Computed values

Crystal  Space group  Method  Energy by which the lowest altermagnetic ordering is favored over its best non-AM competitor [meV per magnetic atom]
V₃O₄  I4₁md  r2SCAN+U  1.1